Calculated properties

Formula  Symmetry  Case  Theory  Remark  Result
CaLaBiFeO6  Pc  -  r2SCAN+U  without LO-TO splitting  top optical phonon 577 cm-1
Bi7O18Ta3  C2/m  (010) surface plane  r²SCAN  -  surface energy 0.7 J/m2
Bi2Se4Sn  R-3m  holes  HSE06 with spin–orbit coupling  -  highest power factor over relaxation time (300 K) 37 ×10¹⁰ W/(m K² s); highest power factor over relaxation time (600 K) 79 ×10¹⁰ W/(m K² s); highest power factor over relaxation time (900 K) 93 ×10¹⁰ W/(m K² s)
ZrSi7  Fm-3m  -  PET-MAD-S 1.6 (machine-learned potential)  -  volume 15 Å³/atom
Pd2SnY  P2_1/m  -  r²SCAN  -  permittivity at 633 nm (ε1) -5.4; permittivity at 633 nm (ε2) 11
Ba5Cu2S6  Pbam  -  r2SCAN with spin–orbit coupling  -  r2SCAN gap with the coupling 1.14 eV
HfN2Ti  I4_1/amd  -  PBEsol with spin–orbit coupling  -  highest phonon energy 79 meV
BS3Y  P2_1/c  n-type conduction  HSE06 with spin–orbit coupling  -  highest power factor over relaxation time (with a coefficient of at least 100 microvolt per K, 300 K) 11 ×10¹⁰ W/(m K² s)
PtS2Se3Y6  C2/m  -  r²SCAN  -  reflectance (450 nm) 18 %; reflectance (550 nm) 34 %; reflectance (633 nm) 48 %; reflectance (650 nm) 49 %
CrFCl2  Immm  -  HSE12  -  net moment 0.8 μB/atom
AgCd2AlS4  I-42m  -  time-dependent r2SCAN  -  main peak of electron energy loss by TDDFT 17.4 eV
AlHPRb  P6_3mc  ε_biax = +3% in the (0001) plane, all other strains zero  B3LYP+SOC  without LO-TO splitting  top optical phonon 1656 cm-1